Calculated properties

## CaZr5N6 [C2/m, no. 12]
r2SCAN results
G: 164 GPa
Young's modulus: 400 GPa
transverse contraction ratio: 0.22
calculated density: 6.52 g/cm^3
bulk modulus (K): 236 GPa
universal anisotropy factor A_U: 0.10